Calculated properties

Crystal & Symmetry & Method & Result \\
\hline
LaHgPO & P4/nmm & r²SCAN & conventional cell volume (8 atoms) 159.9 Å³; volume per atom 19.98 Å³ \\
ZrGeSb & P4/nmm & r²SCAN & unit cell volume 127.2 Å³; number of atoms in the cell 6; volume per atom 21.19 Å³ \\
Ge3Si & P3m1 & PBEsol & unit cell volume 88.63 Å³; number of formula units Z 1 \\
Ce2CN2O2 & P-3m1 & HSE06 & cell volume (Z = 1) 112.1 Å³ \\
zinc-blende HfC & F-43m & PET-OMat-S (machine-learned potential) & unit cell volume (Z = 4) 127.6 Å³ \\
SrAu2Ga2 & P4/nmm & r²SCAN & cell volume (10 atoms) 213.8 Å³ \\
alpha-elemental tin & Fd-3m & PET-OMAD-S (machine-learned potential) & cell volume 278.4 Å³; number of atoms in the cell 8; volume per atom 34.80 Å³ \\
elemental bismuth-I & - & r²SCAN+D4 & volume of the unit cell (hexagonal axes) 215.6 Å³; number of atoms in the cell 6 \\
Cu3In2Sb4 & P4/mmm & r²SCAN+rVV10 & unit cell volume 199.5 Å³; number of formula units Z 1 \\
germanium oxide & P-31m & r²SCAN & conventional cell volume (9 atoms) 82.17 Å³; volume per atom 9.130 Å³ \\
ZnSnTe2 & R-3m & LDA+SOC & cell volume (hexagonal axes) 619.8 Å³; number of atoms in the cell 24; volume per atom 25.82 Å³ \\
CuMnAu2O6 & C2/c & r²SCAN+U & unit cell volume 460.4 Å³; number of atoms in the cell 40 \\